{"formula": "AlCuTeSe", "sg": "Cc", "case": "Se-site N", "xc": "DD-RSH-CAM", "transition level above valence band (0/-1) [eV]": 0.56, "transition level below conduction band (0/-1) [eV]": 2.15}
{"formula": "Zn₃MgSe₄", "sg": "I-42m", "case": "Zn-site Al, site 2b at 0 0 0.5", "xc": "r2SCAN with HSE06 band edges", "transition level above valence band (+1/0) [eV]": 2.65, "transition level below conduction band (+1/0) [eV]": 0.03}
{"formula": "MgGeTe₂", "sg": "R-3m", "case": "Mg-site Li", "xc": "HSE06", "transition level above valence band (0/-1) [eV]": 0.00, "transition level below conduction band (0/-1) [eV]": 0.63}
{"formula": "MoErO₄Cl", "sg": "C2/m", "case": "Cl-site S", "xc": "HSE06", "remark": "further charges may be stable; 4f levels left out", "transition level above valence band (+3/+1) [eV]": 0.78, "transition level below conduction band (+3/+1) [eV]": 2.97, "transition level above valence band (+1/0) [eV]": 2.41, "transition level below conduction band (+1/0) [eV]": 1.35, "transition level above valence band (0/-1) [eV]": 2.57, "transition level below conduction band (0/-1) [eV]": 1.18}
{"formula": "ordoñezite (ZnSb₂O₆)", "case": "Zn-site Li", "xc": "HSE06", "remark": "further charges may be stable", "transition level above valence band (0/-1) [eV]": 0.35, "transition level below conduction band (0/-1) [eV]": 2.42}
{"formula": "BiAl₂Sb", "sg": "I-42d", "case": "Sb-site O", "xc": "HSE06", "transition level above valence band (+1/-1) [eV]": 0.54, "transition level below conduction band (+1/-1) [eV]": 0.72}
{"formula": "monoclinic double perovskite MoCaSr₂O₆", "case": "Mo-site Co", "xc": "r2SCAN with HSE06 band edges", "transition level above valence band (-2/-3) [eV]": 3.21, "transition level below conduction band (-2/-3) [eV]": 0.57}
{"formula": "wurtzite-stannite HgCu₂GeS₄", "sg": "Pmn2₁", "case": "interstitial H", "xc": "r2SCAN with HSE06 band edges", "transition level above valence band (+1/-1) [eV]": 1.01, "transition level below conduction band (+1/-1) [eV]": 0.18}
{"formula": "rock-salt MgS", "sg": "Fm-3m", "case": "Mg-site Li", "xc": "r2SCAN with HSE06 band edges", "remark": "further charges may be stable", "transition level above valence band (0/-1) [eV]": 0.53, "transition level below conduction band (0/-1) [eV]": 3.28}
{"formula": "chalcopyrite-type CuPN₂", "case": "Cu-site Ca", "xc": "HSE06", "transition level above valence band (+1/0) [eV]": 3.23, "transition level below conduction band (+1/0) [eV]": 0.05}
{"formula": "Ge₃SeS₂", "sg": "P2₁/m", "case": "Se-on-Ge antisite defect, site 2e at 0.34 0.25 0.83", "xc": "DD-RSH-CAM", "remark": "further charges may be stable", "transition level above valence band (0/-2) [eV]": 0.29, "transition level below conduction band (0/-2) [eV]": 0.56}
{"formula": "sillenite-type TiBi₁₂O₂₀", "case": "Bi vacancy", "xc": "HSE06", "transition level above valence band (+2/+1) [eV]": 0.62, "transition level below conduction band (+2/+1) [eV]": 2.91, "transition level above valence band (+1/0) [eV]": 1.22, "transition level below conduction band (+1/0) [eV]": 2.31}
{"formula": "beta-Si₃N₄", "case": "complex formed by Si-site Al and interstitial O", "xc": "PBE0", "remark": "the host may rearrange around Al_Si–O_i(-3)", "transition level above valence band (-1/-3) [eV]": 3.37}
{"formula": "ZnNaP", "sg": "P4/nmm", "case": "Zn vacancy", "xc": "r2SCAN with HSE06 band edges", "transition level above valence band (0/-1) [eV]": 0.04, "transition level below conduction band (0/-1) [eV]": 1.73, "transition level above valence band (-1/-2) [eV]": 0.15, "transition level below conduction band (-1/-2) [eV]": 1.62}
{"formula": "Cu₄KAsS₄", "sg": "P2₁", "case": "K-site Ba", "xc": "r2SCAN with HSE06 band edges", "remark": "further charges may be stable", "transition level above valence band (+1/-1) [eV]": 1.69, "transition level below conduction band (+1/-1) [eV]": 0.55}
{"formula": "SnAl₄Se₇", "sg": "Pc", "case": "Al-site Fe, site 2a at 0.5 0.07 0.0", "xc": "r2SCAN+rVV10 with HSE06 band edges", "remark": "further charges may be stable", "transition level above valence band (0/-1) [eV]": 1.38, "transition level below conduction band (0/-1) [eV]": 1.83, "transition level above valence band (-1/-2) [eV]": 2.81, "transition level below conduction band (-1/-2) [eV]": 0.40}